First-principles data

* La3AtO7 (space group Cmcm): r2SCAN r²SCAN bandgap excluding SOC 2.31 eV
* Ba3RhAs3 (space group F-43m): r2SCAN (remark: the magnetic order is undecided) magnetic moment per atom 0.1 μB/atom
* ScMgGa intermetallic (space group P6₃/mmc): r2SCAN hyperbolic spectral bandwidth Δ(ħω) 0.00 eV, absorptive part ε2 of the interband dielectric function averaged from 800 to 2500 nm 32
* strontium zinc bismuth antimonide (Sr₂ZnBiSb) (space group Cmc2₁): r2SCAN+rVV10 and r2SCAN strongest IR peak position 133 cm^-1, intensity of the strongest infrared line 214 km/mol, total IR intensity 909 km/mol, wavenumber of the highest-lying longitudinal polar phonon 174 cm^-1
* lead cadmium zinc selenide (Pb₂CdZnSe₄) (space group P3m1): HSE06 calculated VBM–CBM gap 1.5 eV
* ZnMg₂SeS₂ (space group Cmc2₁), start: r²SCAN: GW (G₀W₀@r2SCAN) calculated VBM–CBM gap 4.6 eV
* Rh2CrGe (space group Fm-3m): r2SCAN interband imaginary permittivity ε″ at 0.5 eV 57, interband imaginary permittivity ε″ at 0.75 eV 38, interband imaginary permittivity ε″ at 1 eV 23, interband imaginary permittivity ε″ at 1.25 eV 18, interband imaginary permittivity ε″ at 1.5 eV 16, interband imaginary permittivity ε″ at 2 eV 18
* PbGeSn2S3Se (space group Pm): PET-OMat-S (machine-learned potential) ΔEf -0.4 eV per atom
* RhAgCu₄ intermetallic (space group P4/mmm): PET-OMAD-S (machine-learned potential) minimum optical phonon frequency ω_min at the Γ point (imaginary modes negative) 84.51 cm^-1
* AsNbO₄ (space group I4₁/a): r2SCAN electron effective mass 0.76 mₑ
* V₃SiC (space group Cmcm), (150) face: r2SCAN workfunction 4.3 eV
* GeNb₄Se₈ (space group P6₃/mmc): r2SCAN resistivity–mean free path product along the worst axis 150 ×10⁻¹⁶ Ω m²
* palladium gold boride (Pd₆Au₂B) (space group Fm3̄m): r2SCAN V/N 15 Å3/atom
* calcium copper oxide (CaCu₂O₃) (space group Pmmn), bismuth dopant on a copper site, 1/16 substitution: r2SCAN (remark: doubtful) substitutional energy 0.5 eV
* double perovskite OsLa₂LiO₆: r2SCAN energy above hull (E_hull) 0.0 meV atom⁻¹, atomisation energy per atom 6.18 eV per atom, theoretical density 7.63 g/cm^3, energy of formation including the spin-orbit interaction -2.718 eV per atom
* brizziite (NaSbO₃): AFQMC on cohesion (with the RPA's size correction) atomisation energy per atom calculated with AFQMC 4.19 eV per atom, correlation share of E_coh 49.2 %
* H₃O₁₅Ru₃S₂ (space group R3m): r2SCAN+rVV10 theoretical density 4.02 g/cm^3, E_hull (compound itself excluded from the hull) 55 meV atom⁻¹, atomisation energy per atom 4.41 eV per atom, DOS at the Fermi level 0.09 per eV per atom
* CoPb₂ intermetallic (space group I4/mcm): PBEsol ΔEf 0.3 eV per atom
* C26H38N6Ni (space group C2/m): r2SCAN+rVV10 energy above hull (E_hull) 139 meV atom⁻¹, atomisation energy per atom 4.62 eV per atom, theoretical density 1.30 g/cm^3
* MgSi₂B₁₂ (space group Pnma), gallium dopant on a silicon site, 4c position, (x, y, z) = (0.08, 0.25, 0.87), growth chemical potentials minimizing the defect's E_form: r2SCAN with HSE06 band edges defect formation enthalpy with the Fermi energy at midgap 1.34 eV
* cesium gallium antimonide (Cs₃Ga₂Sb₃) (space group P6̄2m): r2SCAN+rVV10 magnetic moment per atom 0.0 μB/atom
* Al₂Cu₄Rh₄Nb₅Ti (space group Fmm2): r2SCAN theoretical density 8.536 g/cm^3, ⟨dNN⟩ 2.541 Å, a 8.710 Å, b 8.777 Å, c-axis lattice parameter 12.54 Å, average distance from Ti to its 4 nearest neighbors 2.594 Å
* Li2V2F7 (space group P-1): r2SCAN+U (remark: Some of its fitted couplings may be false, so none of these values can be relied on) Weiss constant θ 53 K
* aluminum bismuth selenide (AlBiSe) (space group Pnma), in the unit cell of AlBiTe: mBEEF energy at which optical absorption first reaches 10 per micrometre 1.875 eV, 589 nm reflectivity 32.27 %, RI at 589 nm 3.497, RI at 193 nm 1.405, imaginary refractive index (193 nm) 1.786